{"formula": "RbMnO2", "sg": "P-1, triclinic", "case": "(0 1 0) surface plane, outermost layer Rb, subsurface Rb and 3 O, from the bulk band edges", "xc": "HSE06", "surface electron affinity [eV]": -0.09}
{"formula": "Hf5AlPb2", "sg": "I4/mcm", "xc": "r²SCAN", "total DOS at the Fermi energy calculated with SOC [per eV per atom]": 0.80}